We ran r²SCAN+rVV10 on AgAlGeSe4 in I-4 (temperature: 600 K) and found that its phonon frequency below which 50% of the heat is carried for a grain size of 100 nm is 30 1/cm and its phonon frequency below which 90% of the heat is carried for a grain size of 100 nm is 85 1/cm.
When monoclinic CrI3 (temperature: 300 K) is calculated with r²SCAN+U+rVV10, the phonon frequency below which 50% of the heat is carried for a grain size of 100 nm is 38 1/cm and the phonon frequency below which 90% of the heat is carried for a grain size of 100 nm is 88 1/cm.
When δ-Ho2Si2O7 in Pnma (temperature: 600 K) is calculated with r²SCAN, the phonon frequency below which 50% of the heat is carried for a grain size of 100 nm is 62 1/cm and the phonon frequency below which 90% of the heat is carried for a grain size of 100 nm is 178 1/cm.
When CdI2-type MgI2 in P-3m1 (temperature: 300 K) is calculated with r²SCAN+rVV10, the phonon frequency below which 50% of the heat is carried for a grain size of 100 nm is 50 1/cm and the phonon frequency below which 90% of the heat is carried for a grain size of 100 nm is 86 1/cm.
We ran r²SCAN+U on NiGaAlO4 in Imma (temperature: 600 K) and found that its phonon frequency below which 50% of the heat is carried for a grain size of 100 nm is 122 1/cm and its phonon frequency below which 90% of the heat is carried for a grain size of 100 nm is 336 1/cm.
We ran r²SCAN+U on SrCaFe(PO4)2 in P-1 (temperature: 600 K) and found that its phonon frequency below which 50% of the heat is carried for a grain size of 100 nm is 54 1/cm and its phonon frequency below which 90% of the heat is carried for a grain size of 100 nm is 231 1/cm.
We ran r²SCAN on Ca11Fe2N10 in Cm (temperature: 600 K) and found that its phonon frequency below which 50% of the heat is carried for a grain size of 100 nm is 67 1/cm and its phonon frequency below which 90% of the heat is carried for a grain size of 100 nm is 220 1/cm.
We ran r²SCAN+rVV10 on Y4GeTe4 in C2/m (at 600 K) and found that its phonon frequency below which 50% of the heat is carried for a grain size of 100 nm is 52 1/cm and its phonon frequency below which 90% of the heat is carried for a grain size of 100 nm is 121 1/cm.
We ran r²SCAN on KBe2B3O7 in C2/c (temperature: 600 K) and found that its phonon frequency below which 90% of the heat is carried for a grain size of 100 nm is 708 1/cm.
When NiCoF4 in Cmmm (temperature: 600 K) is calculated with r²SCAN+U, the phonon frequency below which 50% of the heat is carried for a grain size of 100 nm is 111 1/cm and the phonon frequency below which 90% of the heat is carried for a grain size of 100 nm is 248 1/cm.
When Y2NiMnO6 in P2_1/c (temperature: 300 K) is calculated with r²SCAN+U, the phonon frequency below which 50% of the heat is carried for a grain size of 100 nm is 91 1/cm and the phonon frequency below which 90% of the heat is carried for a grain size of 100 nm is 252 1/cm.
We ran r²SCAN on BaP8 in P-1 (at 300 K) and found that its phonon frequency below which 50% of the heat is carried for a grain size of 100 nm is 53 1/cm and its phonon frequency below which 90% of the heat is carried for a grain size of 100 nm is 166 1/cm.
We ran r²SCAN on KNaEuTaO5 in P4/nmm (temperature: 300 K) and found that its phonon frequency below which 50% of the heat is carried for a grain size of 100 nm is 55 1/cm and its phonon frequency below which 90% of the heat is carried for a grain size of 100 nm is 314 1/cm.
We ran r²SCAN on Zn2(BO3)(OH) in P2_1 (temperature: 300 K) and found that its phonon frequency below which 50% of the heat is carried for a grain size of 100 nm is 52 1/cm and its phonon frequency below which 90% of the heat is carried for a grain size of 100 nm is 110 1/cm.
When RbCrV2O7 in P2/c (temperature: 300 K) is calculated with r²SCAN+U, the phonon frequency below which 50% of the heat is carried for a grain size of 100 nm is 90 1/cm and the phonon frequency below which 90% of the heat is carried for a grain size of 100 nm is 335 1/cm.
We ran r²SCAN on Ba3MgSi2O8 in P-3 (temperature: 300 K) and found that its phonon frequency below which 50% of the heat is carried for a grain size of 100 nm is 93 1/cm and its phonon frequency below which 90% of the heat is carried for a grain size of 100 nm is 404 1/cm.
When Hg2GeSiP4 in I-4 (temperature: 300 K) is calculated with r²SCAN, the phonon frequency below which 50% of the heat is carried for a grain size of 100 nm is 51 1/cm and the phonon frequency below which 90% of the heat is carried for a grain size of 100 nm is 147 1/cm.
We ran r²SCAN+U on KCr(SO4)2 in P-3 (temperature: 300 K) and found that its phonon frequency below which 90% of the heat is carried for a grain size of 100 nm is 366 1/cm.
When Mg2MnSnO6 in R3 (temperature: 300 K) is calculated with r²SCAN+U, the phonon frequency below which 50% of the heat is carried for a grain size of 100 nm is 110 1/cm and the phonon frequency below which 90% of the heat is carried for a grain size of 100 nm is 305 1/cm.
We ran r²SCAN on L12 TiPd3 in Pm-3m (temperature: 300 K) and found that its phonon frequency below which 50% of the heat is carried for a grain size of 100 nm is 109 1/cm and its phonon frequency below which 90% of the heat is carried for a grain size of 100 nm is 175 1/cm.
When Eu2H3Br in P-3m1 (temperature: 300 K) is calculated with r²SCAN, the phonon frequency below which 50% of the heat is carried for a grain size of 100 nm is 64 1/cm and the phonon frequency below which 90% of the heat is carried for a grain size of 100 nm is 102 1/cm.
When Sr2PbO4 in Pbam (temperature: 600 K) is calculated with r²SCAN, the phonon frequency below which 50% of the heat is carried for a grain size of 100 nm is 68 1/cm and the phonon frequency below which 90% of the heat is carried for a grain size of 100 nm is 176 1/cm.
We ran r²SCAN on LiBeSb in P6_3mc (temperature: 300 K) and found that its phonon frequency below which 50% of the heat is carried for a grain size of 100 nm is 85 1/cm and its phonon frequency below which 90% of the heat is carried for a grain size of 100 nm is 115 1/cm.
When NiCoFeO4 in Imma (temperature: 300 K) is calculated with r²SCAN+U, the phonon frequency below which 50% of the heat is carried for a grain size of 100 nm is 128 1/cm and the phonon frequency below which 90% of the heat is carried for a grain size of 100 nm is 311 1/cm.